Computed values

1. MnNi9In2 [P4/mmm]: r²SCAN electron occupation of the 5p subshell per indium atom 2.5, occupied In 5p band center relative to the Fermi level -4.07 eV
2. Sr2Pt6SiB [R-3m]: r²SCAN electron occupation of the 5d subshell per platinum atom 9.1, occupied Pt 5d band center relative to the Fermi level -3.29 eV, electron occupation of the 3p subshell per silicon atom 3.0, occupied Si 3p band center relative to the Fermi level -4.15 eV, electron occupation of the 2p subshell per boron atom 2.8, occupied B 2p band center relative to the Fermi level -4.73 eV
3. Ba2SrPd [Immm]: r2SCAN+rVV10 electron occupation of the 5p subshell per barium atom 6.0, occupied Ba 5p band center relative to the Fermi level -14.43 eV, electron occupation of the 4d subshell per palladium atom 9.7, occupied Pd 4d band center relative to the Fermi level -3.10 eV
4. Sr2RhAuIn4 [Amm2]: r²SCAN electron occupation of the 5p subshell per indium atom 2.3, occupied In 5p band center relative to the Fermi level -2.58 eV
5. α-Rb2Al2O(BO3)2: r²SCAN electron occupation of the 4p subshell per rubidium atom 6.0, band center ε_4p − E_VBM of occupied Rb states -8.88 eV, electron occupation of the 3p subshell per aluminum atom 0.7, band center ε_3p − E_VBM of occupied Al states -3.61 eV, electron occupation of the 2p subshell per boron atom 1.1, band center ε_2p − E_VBM of occupied B states -4.28 eV
6. Ac2SnS5 [Pbam]: r²SCAN electron occupation of the 6d subshell per actinium atom 1.8, electron occupation of the 5f subshell per actinium atom 0.4, band center ε_5f − E_VBM of occupied Ac states -2.59 eV, electron occupation of the 5s subshell per tin atom 1.2, band center ε_5s − E_VBM of occupied Sn states -7.84 eV, electron occupation of the 5p subshell per tin atom 1.9
7. BaLuFe4O7 [P21]: r2SCAN+U electron occupation of the 3d subshell per iron atom 6.1, band center ε_3d − E_VBM of occupied Fe states -4.26 eV, electron occupation of the 2p subshell per oxygen atom 5.2, band center ε_2p − E_VBM of occupied O states -3.96 eV
8. Pd3Sn2Se2 [R-3m]: r²SCAN electron occupation of the 4p subshell per selenium atom 4.4, occupied Se 4p band center relative to the Fermi level -3.71 eV
9. SbOF3 [P212121]: r²SCAN electron occupation of the 2p subshell per fluorine atom 5.6, band center ε_2p − E_VBM of occupied F states -2.52 eV
10. C16H12N2S2 [P21/m]: r2SCAN+rVV10 electron occupation of the 2p subshell per carbon atom 2.8, band center ε_2p − E_VBM of occupied C states -5.25 eV, electron occupation of the 1s subshell per hydrogen atom 0.7, band center ε_1s − E_VBM of occupied H states -6.02 eV, electron occupation of the 2p subshell per nitrogen atom 3.3, band center ε_2p − E_VBM of occupied N states -3.93 eV
11. Sc2NiAs [Amm2]: r²SCAN electron occupation of the 4p subshell per arsenic atom 4.1, occupied As 4p band center relative to the Fermi level -3.99 eV
12. CdH10C8O12 [P-1]: r2SCAN+rVV10 electron occupation of the 4d subshell per cadmium atom 10, band center ε_4d − E_VBM of occupied Cd states -6.83 eV, electron occupation of the 1s subshell per hydrogen atom 0.4, band center ε_1s − E_VBM of occupied H states -8.25 eV, electron occupation of the 2p subshell per carbon atom 2.2, band center ε_2p − E_VBM of occupied C states -6.13 eV
13. La3NiSn7 [Amm2]: r²SCAN electron occupation of the 5s subshell per tin atom 1.4, occupied Sn 5s band center relative to the Fermi level -7.21 eV, electron occupation of the 5p subshell per tin atom 2.5, occupied Sn 5p band center relative to the Fermi level -2.54 eV
14. Ca2NiPtO6 [C2/m]: r2SCAN+U electron occupation of the 3d subshell per nickel atom 8.1, occupied Ni 3d band center relative to the Fermi level -3.06 eV, electron occupation of the 5d subshell per platinum atom 7.2, occupied Pt 5d band center relative to the Fermi level -5.11 eV, electron occupation of the 2p subshell per oxygen atom 5.1, occupied O 2p band center relative to the Fermi level -2.78 eV
15. LaCo6Sn4 [P-6m2]: r²SCAN electron occupation of the 5s subshell per tin atom 1.4, occupied Sn 5s band center relative to the Fermi level -7.93 eV, electron occupation of the 5p subshell per tin atom 3.0, occupied Sn 5p band center relative to the Fermi level -3.29 eV
16. CaAuGe [Imm2]: r²SCAN electron occupation of the 5d subshell per gold atom 9.7, occupied Au 5d band center relative to the Fermi level -5.34 eV, electron occupation of the 4s subshell per germanium atom 1.6, occupied Ge 4s band center relative to the Fermi level -9.03 eV, electron occupation of the 4p subshell per germanium atom 3.5, occupied Ge 4p band center relative to the Fermi level -3.33 eV
17. YAg6In6 [Immm]: r²SCAN electron occupation of the 5p subshell per indium atom 2.3, occupied In 5p band center relative to the Fermi level -3.20 eV
18. WMo3Te4Se4 [P3m1]: r2SCAN+rVV10 electron occupation of the 5d subshell per tungsten atom 5.2, band center ε_5d − E_VBM of occupied W states -2.43 eV, electron occupation of the 4d subshell per molybdenum atom 5.3, band center ε_4d − E_VBM of occupied Mo states -2.96 eV, electron occupation of the 5s subshell per tellurium atom 1.8, band center ε_5s − E_VBM of occupied Te states -11.38 eV
19. AgBiO2 [P63/mmc]: r²SCAN electron occupation of the 4d subshell per silver atom 9.7, band center ε_4d − E_VBM of occupied Ag states -3.33 eV, electron occupation of the 6s subshell per bismuth atom 1.8, band center ε_6s − E_VBM of occupied Bi states -9.13 eV, electron occupation of the 6p subshell per bismuth atom 1.3, band center ε_6p − E_VBM of occupied Bi states -4.66 eV
20. kappa-phase Hf9Mo4Ni: r²SCAN electron occupation of the 5d subshell per hafnium atom 3.0, occupied Hf 5d band center relative to the Fermi level -1.70 eV, electron occupation of the 4d subshell per molybdenum atom 5.3, occupied Mo 4d band center relative to the Fermi level -2.03 eV, electron occupation of the 3d subshell per nickel atom 8.8, occupied Ni 3d band center relative to the Fermi level -2.63 eV
21. W5RuPt4 [P4/mmm]: r²SCAN electron occupation of the 5d subshell per tungsten atom 4.9, occupied W 5d band center relative to the Fermi level -3.21 eV, electron occupation of the 4d subshell per ruthenium atom 7.2, occupied Ru 4d band center relative to the Fermi level -3.12 eV, electron occupation of the 5d subshell per platinum atom 8.8, occupied Pt 5d band center relative to the Fermi level -4.62 eV
22. Sn4SeS5 [C2/m]: r2SCAN+rVV10 electron occupation of the 5s subshell per tin atom 1.5, occupied Sn 5s band center relative to the Fermi level -6.98 eV, electron occupation of the 5p subshell per tin atom 1.9, electron occupation of the 4p subshell per selenium atom 4.5, occupied Se 4p band center relative to the Fermi level -3.69 eV, electron occupation of the 3p subshell per sulfur atom 4.6
23. Fe2TaS3 [P21/m]: r2SCAN+rVV10 electron occupation of the 3d subshell per iron atom 6.7, occupied Fe 3d band center relative to the Fermi level -2.97 eV, electron occupation of the 5d subshell per tantalum atom 4.0, electron occupation of the 3p subshell per sulfur atom 4.6, occupied S 3p band center relative to the Fermi level -4.58 eV
24. LaBiOSe2 [P4/nmm]: r2SCAN+rVV10 electron occupation of the 5d subshell per lanthanum atom 1.3, band center ε_5d − E_VBM of occupied La states -2.64 eV, electron occupation of the 4f subshell per lanthanum atom 0.2, band center ε_4f − E_VBM of occupied La states -1.81 eV, electron occupation of the 6s subshell per bismuth atom 1.9, band center ε_6s − E_VBM of occupied Bi states -10.37 eV